Calculated properties

compound; symmetry; system; method; remark; lowest stable charge [e]
magnesium oxide; -; nearest-neighbor Al_Mg–N_O pair; hybrid DFT (HSE06); shallow levels aren't counted; 0
ordered Hf0.5Zr0.5O2; Pc, monoclinic; nearest-neighbor Al_Zr–Al_Zr pair, ordered alloy phase; hybrid DFT (HSE06); shallow levels aren't counted; -2
α-alumina; R-3c, rhombohedral; nearest-neighbor Ga_Al–Cu_i pair; hybrid DFT (HSE06); "the host may rearrange around Ga_Al–Cu_i(-1); shallow levels aren't counted"; -1
monoclinic zirconia; -; nearest-neighbor Ca_Zr–Ca_Zr pair; hybrid DFT (HSE06); shallow levels aren't counted; -4